Computed values

| Compound | Space group | Case | Functional | Net moment [μB per atom] |
|---|---|---|---|---|
| nickel titanium austenite | - | - | vdW-DF-cx | 0.00 |
| MgPd3Co2 | P-3m1, no. 164 | - | PBEsol | 0.69 |
| NiZr12Sn3O32 | I-42m | - | r2SCAN | 0.00 |
| Fe6Co(11-20) surface | R-3, no. 148 | 15.7 Å thick film | LDA | 2.26 |
| potassium lithium sulfate | Pna21, no. 33 | - | r2SCAN | 0.00 |
| SrPtNi4 | P-6m2 | - | LDA | 0.17 |
| beta-molybdenum diboride | - | - | r2SCAN | 0.00 |
| Sc4Os3Ru3Co2 | R-3m, no. 166 | superlattice, 1/1 stacking | LDA (VWN) | 0.06 |